Simulation summary

According to r2SCAN meta-GGA, Au7Rb4Sn2 (R-3m, no. 166) has a unit-cell volume (hexagonal axes, Z = 3) of 1186 Å³ and a volume per atom of 30.42 Å³.
At the DFT-LDA level, HfO10W2Zr (P1, no. 1) shows a unit-cell volume of 166.2 Å³, a number of atoms in the cell of 14 and a volume per atom of 11.87 Å³.
According to DFT (PBE), AsGaIn2Sb2 (Imm2, no. 44) has a unit-cell volume (12 atoms) of 386.4 Å³ and a volume per atom of 32.20 Å³.
According to r2SCAN meta-GGA, gamma2-Al8Mn5 (R3m, no. 160) has a unit-cell volume (hexagonal axes) of 1129 Å³, a number of formula units Z of 6 and a volume per atom of 14.47 Å³.
At the TPSS level, face-centered cubic Pd shows a unit-cell volume (4 atoms) of 59.52 Å³.
At the SOGGA level, Cr2N3Ti2 (I4/mmm, no. 139) shows a unit-cell volume of 131.3 Å³, a number of formula units Z of 2 and a volume per atom of 9.379 Å³.
According to r²SCAN+rVV10, CuIMnSe (P4/nmm, no. 129) has a unit-cell volume of 198.2 Å³ and a number of atoms in the cell of 8.
According to DFT-LDA, FeH6Pb2 (Fm-3m, no. 225) has a unit-cell volume of 371.8 Å³ and a number of atoms in the cell of 36.
According to PET-OMat-S+D3(BJ) (machine-learned potential), Bi2S3Sb2Te3 (Pm, no. 6) has a unit-cell volume of 291.0 Å³ and a number of atoms in the cell of 10.
At the r2SCAN meta-GGA level, Ta4Ti5V (P4/mmm, no. 123) shows a unit-cell volume of 169.4 Å³, a number of atoms in the cell of 10 and a volume per atom of 16.94 Å³.
At the r2SCAN meta-GGA level, AcAsS (Pnma, no. 62) shows a unit-cell volume (12 atoms) of 316.3 Å³.
According to rev-vdW-DF2, Ag (R-3m, no. 166) has a unit-cell volume (hexagonal axes) of 159.7 Å³ and a number of atoms in the cell of 9.
According to r2SCAN meta-GGA, Sc6BiSb2S3 (C2/m) has a unit-cell volume of 516.1 Å³ and a number of formula units Z of 2.
At the GAM level, InPdPtZr (Imm2, no. 44) shows a unit-cell volume of 148.5 Å³, a number of atoms in the cell of 8 and a volume per atom of 18.56 Å³.
At the DFT (PBE) level, Co2NiPtSi4 (Pm, no. 6) shows a unit-cell volume of 103.1 Å³ and a number of atoms in the cell of 8.
According to r2SCAN meta-GGA, BeSiZr (Pnma, no. 62) has a unit-cell volume (12 atoms) of 172.0 Å³ and a volume per atom of 14.33 Å³.